Computed values

formula & symmetry & method & result \\
\hline
orthorhombic CaAgGe & Imm2 & r2SCAN meta-GGA & Ag–Ge nearest-neighbor distance 2.67 angstrom; Ca–Ge nearest-neighbor distance 3.10 angstrom; Ca–Ag nearest-neighbor distance 3.11 angstrom \\
orthorhombic Fe3O4 & Imma & r2SCAN+U & Fe–O nearest-neighbor distance 1.88 angstrom \\
monoclinic Y2Pt2In3 & C2/m & r2SCAN meta-GGA & Pt–In nearest-neighbor distance 2.74 angstrom; Y–Pt nearest-neighbor distance 3.00 angstrom \\
Ta2Al3 & C2/m & r2SCAN meta-GGA & Ta–Al nearest-neighbor distance 2.68 angstrom; Al–Al nearest-neighbor distance 2.79 angstrom \\
monoclinic Y8FeAg2 & C2/m & r2SCAN meta-GGA & Y–Ag nearest-neighbor distance 2.88 angstrom; Y–Fe nearest-neighbor distance 2.95 angstrom \\
tetragonal Mn2Pd9As & P4/mmm & r2SCAN meta-GGA & Mn–Pd nearest-neighbor distance 2.74 angstrom; Pd–As nearest-neighbor distance 2.76 angstrom; Pd–Pd nearest-neighbor distance 2.76 angstrom \\
hexagonal Ti2Co12P7 & P-6 & r2SCAN meta-GGA & Co–P nearest-neighbor distance 2.11 angstrom; Ti–P nearest-neighbor distance 2.69 angstrom \\
orthorhombic MoRu3 & Pmmn & r2SCAN meta-GGA & Mo–Ru nearest-neighbor distance 2.63 angstrom; Ru–Ru nearest-neighbor distance 2.67 angstrom \\
tetragonal CuCd2InS4 & I-42m & r2SCAN meta-GGA & Cu–S nearest-neighbor distance 2.32 angstrom; In–S nearest-neighbor distance 2.49 angstrom; Cd–S nearest-neighbor distance 2.54 angstrom \\
orthorhombic Y4FeTe & Pnma & r2SCAN meta-GGA & Y–Fe nearest-neighbor distance 2.85 angstrom; Y–Te nearest-neighbor distance 3.20 angstrom \\